Within DFT-r2SCAN, intermetallic Pt<sub>2</sub>NiGa (P4/mmm) (+2.25% shear deformation between [001] and [100]) is found to have a lowest optical phonon at the zone centre (negative if imaginary) of 71.28 cm⁻¹. the potassium scandium chloride K<sub>3</sub>ScCl<sub>6</sub> (R-3) (+1.6% uniaxial deformation along [0001]) was studied in HSE12, where its lowest optical phonon at the zone centre (negative if imaginary) equals 53.91 cm⁻¹. Within DFT-PBEsol, Mg3BiClI2 (Pm) is found to have a lowest optical phonon at the zone centre (negative if imaginary) of 25.61 cm⁻¹. Measurements on unstrained BaO2 (I4/mmm) find a refractive index of 1.775 (at 589 nm, middle principal value). Within DFT-PBEsol, tetragonal BaO<sub>2</sub> (+1.5% shear deformation between [001] and [110]) is found to have a lowest optical phonon at the zone centre (negative if imaginary) of 162.9 cm⁻¹, a mean electronic relative permittivity of 3.672 and a long-wavelength refractive index (mean over directions) of 1.916. Within DFT-PBEsol, the scandium tungsten oxide Sc<sub>3</sub>WO (Pm-3m) is found to have a lowest optical phonon at the zone centre (negative if imaginary) of 114.5 cm⁻¹. Within PET-OMat-S (machine-learned potential), monoclinic AgIn<sub>6</sub>Ni<sub>4</sub>Pd (P2/m, #10) is found to have a lowest optical phonon at the zone centre (negative if imaginary) of 41.38 cm⁻¹. ReB2 (R-3m) was studied in DFT-HSE06, where its lowest optical phonon at the zone centre (negative if imaginary) equals 87.72 cm⁻¹. Within DFT-PBEsol, the nickel zirconium oxide NiZrO<sub>3</sub> (R-3) (biaxial ε<sub>∥</sub> = +0.5%, (10-10) plane) is found to have a lowest optical phonon at the zone centre (negative if imaginary) of 162.8 cm⁻¹. Within MACE-MPA-0 (machine-learned potential), CdGaAsSe (R3m) (at the lattice parameters of CdGaAsS) is found to have a lowest optical phonon at the zone centre (negative if imaginary) of 42.85 cm⁻¹. Within MACE-MPA-0 (machine-learned potential), intermetallic LaHfPd<sub>2</sub>Ga<sub>2</sub> (P-3m1) is found to have a lowest optical phonon at the zone centre (negative if imaginary) of 57.46 cm⁻¹. Within PET-OMAD-S (machine-learned potential), intermetallic ScTiRh (P-62m) is found to have a lowest optical phonon at the zone centre (negative if imaginary) of 72.78 cm⁻¹. BaSrNb2O6 (Fm-3m) (at 7.5 GPa) was studied in DFT-PBEsol, where its lowest optical phonon at the zone centre (negative if imaginary) equals 54.90 cm⁻¹. the scandium germanide ScGe<sub>2</sub> (Cmcm) (+1.2% uniaxial deformation along [001]) was studied in PET-OMAD-S (machine-learned potential), where its lowest optical phonon at the zone centre (negative if imaginary) equals 77.26 cm⁻¹. In8P3As4Sb (Pm) was studied in PET-OMAD-S (machine-learned potential), where its lowest optical phonon at the zone centre (negative if imaginary) equals 31.13 cm⁻¹. Within PET-OMat-S (machine-learned potential), hexagonal diamond Si (P63/mmc) (+1.5% biaxial strain in the (0001) plane, other dimensions held) is found to have a lowest optical phonon at the zone centre (negative if imaginary) of 109.8 cm⁻¹. Within MACE-MPA-0 (machine-learned potential), MgYIr2Ga2 (P-3m1) (+1% biaxial strain in the (0001) plane) is found to have a lowest optical phonon at the zone centre (negative if imaginary) of 49.43 cm⁻¹. Measurements on unstrained ZnTe (F-43m) find an electronic permittivity of 7.3 (optical dielectric constant). Measurements on unstrained ZnTe (cubic, point group -43m, F-43m) find a refractive index of 3.01 (single crystal, at 616 nm). Within r²SCAN+D3(BJ)-ATM, the zinc telluride ZnTe (+4.5% shear deformation between [001] and [110]) is found to have a lowest optical phonon at the zone centre (negative if imaginary) of 176.2 cm⁻¹, a mean electronic relative permittivity of 7.859 and a long-wavelength refractive index (mean over directions) of 2.804. ordered Mg<sub>0.2</sub>Cd<sub>0.8</sub>Se (R3m) (biaxial ε<sub>∥</sub> = +1.2%, (0001) plane) was studied in DFT-r2SCAN, where its lowest optical phonon at the zone centre (negative if imaginary) equals 25.50 cm⁻¹. Within MACE-MPA-0 (machine-learned potential), Ga3AlSbP3 (Pm) is found to have a lowest optical phonon at the zone centre (negative if imaginary) of 56.05 cm⁻¹. Within DFT-r2SCAN, the potassium barium bismuth antimonide K<sub>2</sub>Ba<sub>2</sub>BiSb (P-4m2) ((100) biaxial strain, ε<sub>∥</sub> = -2.25%, ε<sub>⊥</sub> = 0) is found to have a lowest optical phonon at the zone centre (negative if imaginary) of 29.56 cm⁻¹, a mean electronic relative permittivity of 5.798 and a long-wavelength refractive index (mean over directions) of 2.408. Cd4ZnTe5 (I-4m2) was studied in PET-OMAD-S (machine-learned potential), where its lowest optical phonon at the zone centre (negative if imaginary) equals 30.63 cm⁻¹, its mean lattice thermal conductivity at 300 K equals 4.408 W/(m K), its lattice thermal conductivity across the c axis at 300 K equals 4.813 W/(m K) and its mean lattice thermal conductivity at 300 K with a single isotope of each element equals 4.472 W/(m K). RuCoNiAl3 (P4mm) (+1% biaxial strain in the (110) plane) was studied in DFT-r2SCAN, where its lowest optical phonon at the zone centre (negative if imaginary) equals 136.4 cm⁻¹. Within r²SCAN+D4, Na<sub>3</sub>TeF (Pm-3m) (uniaxially strained by +3.6% along [111], zero transverse strain) is found to have a lowest optical phonon at the zone centre (negative if imaginary) of 94.88 cm⁻¹, a mean electronic relative permittivity of 3.712, a long-wavelength refractive index (mean over directions) of 1.927 and a birefringence (extraordinary less ordinary index) of 0.022. gamma-Ni<sub>2</sub>SiO<sub>4</sub> ((111) biaxial strain, ε<sub>∥</sub> = +3%, ε<sub>⊥</sub> = 0) was studied in DFT-HSE06, where its lowest optical phonon at the zone centre (negative if imaginary) equals 143.9 cm⁻¹.